DFT results

| Formula | Symmetry | Case | Functional | Remark | Result |
|---|---|---|---|---|---|
| film of tetragonal Pd4Se (100) on cubic ZnS (110) | - | - | r2SCAN+rVV10 | - | shortest film–substrate distance 2.34 Å; interfacial dipole shift -0.22 eV |
| RbAg2ThCl8 | P-1, #2 | - | r2SCAN+rVV10 | - | electron density-of-states effective mass 8.1 m₀; effective density of states for electrons at T = 300 K 5.7e+20 cm^-3; energy separation to the next conduction band of the same spin 3.58 eV; effective mass of a hole (m*h) 1.0 m₀; density of states effective mass of holes 4.2 m₀; valence-band effective DOS at 300 K 2.2e+20 cm^-3 |
| Sn9Sb6OSe2 | P31m, #157 | - | DFT-r2SCAN | - | average volume per atom 32 A^3/atom |
| Hf2ZrNiPt2Al3 | Amm2 | - | DFT-r2SCAN | - | elastic tensor component C11 219 GPa; elastic tensor component C12 133 GPa; elastic tensor component C13 137 GPa; elastic tensor component C22 274 GPa; elastic tensor component C23 97.8 GPa; elastic tensor component C33 272 GPa |
| Pd7In | - | film, in (100) orientation,, ≈8 Å thick, In → Cd substitution at the outermost In sites | DFT-PBEsol | - | mean density of states in a window of roughly ±0.2 eV centred on EF 1.462 states/eV per atom |
| AuSbSe | Cm | at 300 K | r2SCAN+rVV10 | - | cutoff frequency for 50% of the phonon heat transport in 100 nm grains 46 cm-1; cutoff frequency for 90% of the phonon heat transport in 100 nm grains 73 cm-1 |
| HfZrO4 | P-4m2 | Zr 3d5/2 core level | DFT-HSE06 | - | EB measured from E_VBM 177.95 eV |
| SrZrNi2 | P4/mmm, #123 | - | DFT-HSE06 | - | mean density of states in a window of roughly ±0.2 eV centred on EF 0.523 states/eV per atom; avg. Fermi velocity vF 4.378 10⁵ m/s; GH 34.48 GPa; isotropic Young's modulus in the Voigt–Reuss–Hill (VRH) scheme 89.18 GPa; c11 149.4 GPa; c12 44.20 GPa |
| MnGaGe | P4/nmm, #129 | double counting: fixed, kelvin: 600 | r2SCAN+DMFT at 600 K with a fixed double counting | - | proportion of states on the magnetic ions at the poorer edge of the DMFT band gap, defined as 0 if the gap is absent or set by a broad band 0.00 % |
| Mg8Pd2Pt | Immm, #71 | - | DFT-r2SCAN | - | elastic tensor component C11 110 GPa; elastic tensor component C12 56.2 GPa; elastic tensor component C13 55.1 GPa; elastic tensor component C22 89.9 GPa; elastic tensor component C23 62.7 GPa; elastic tensor component C33 94.5 GPa |
| AlBN2 | P-4m2, #115 | (110) plane strained biaxially by +0.75% | HSE06+BSE | - | index of refraction at 589 nm (excitons included) 2.259 |
| Sr3Mg4Si4 | Immm, #71 | point defect C_i | DFT-r2SCAN | - | effective volume of one added carbon atom 13.0 Å³; M_tot(host cell + one C atom) − M_tot(host cell) 0.35 μB |
| film of rhombohedral KTbS2 (10-14) on cubic SrTiO3 (110) | - | - | r2SCAN+rVV10 | - | work of separation (WoS) 0.765 J/m²; shortest film–substrate distance 2.26 Å; interfacial dipole shift -0.0502 eV |
| CuAs4S3Cl | Pbcm, #57 | - | r2SCAN+rVV10 | - | elastic tensor component C11 30.6 GPa; elastic tensor component C12 3.4 GPa; elastic tensor component C13 11.9 GPa; elastic tensor component C22 34.5 GPa; elastic tensor component C23 12.6 GPa; elastic tensor component C33 30.0 GPa |
| Na3Y2(BO3)3 | Amm2, #38 | - | DFT-r2SCAN | - | energy offset between the first and second valence bands 0.14 eV |
| Pd2P | Pnma, #62 | - | DFT-r2SCAN | - | plasma frequency 3.89 eV; root mean square (RMS) electron velocity on the Fermi surface 4.33 ×10⁵ m/s; bulk resistivity × electron mean free path 15.4 ×10⁻¹⁶ Ω m²; plasma frequency along the direction where it is lowest 3.74 eV; highest plasma frequency ωp in any direction 3.97 eV; product of bulk resistivity and mean free path (ρ0λ) along the optimal axis 14.9 ×10⁻¹⁶ Ω m² |
| GdMg2Cu9 | P6_3/mmc, #194 | - | DFT-r2SCAN | - | E_f -0.2 eV per atom |
| NiCu4 | R-3m, #166 | - | DFT-r2SCAN | metallic, and in good metals electrons carry most of the heat | longitudinal wave velocity 5.34 km/s; transverse elastic wave velocity vt 2.69 km/s; average sound velocity 3.01 km/s; Debye temperature θD 401 K; minimum phonon thermal conductivity 1.2 W/(m K) |
| BaRh2Ga5 | Immm, #71 | - | DFT-r2SCAN | - | Rh–Ga nearest-neighbor distance 2.35 Å; Ba–Ga nearest-neighbor distance 3.50 Å |
| AlGaAs2 (110) with a Co overlayer | - | - | r2SCAN with HSE06 band edges | this method failed a lab check: a barrier's change between two contacts on one III–V crystal; this method failed a lab check: a barrier's change between two nitrides or other such compounds on Si or Ge | Ec − EF at the interface 0.78 eV; EF − Ev at the interface 0.96 eV |
| Li4Ga | R-3m, #166 | - | DFT-r2SCAN | - | 4s orbital population per Ga atom (occupied states) 1.5; occupied Ga 4s band centre relative to EF -5.79 eV; 4p orbital population per Ga atom (occupied states) 3.3; occupied Ga 4p band centre relative to EF -1.16 eV |
| PbCd4S5 | Imm2, #44 | - | DFT-PBEsol | - | average volume per atom 26 A^3/atom |
| SrAg3Ga2 | P6/mmm | - | DFT-r2SCAN | - | shear elastic modulus 21.4 GPa; Young's modulus (Y) 57.9 GPa; Poisson's ratio 0.36; density 7.31 g/cc; bulk modulus −V(∂P/∂V) 66.8 GPa; A^U 0.70 |
| LaAlP2O6 | R-3m, #166 | - | DFT-PBEsol | - | calculated energy band gap 2.8 eV |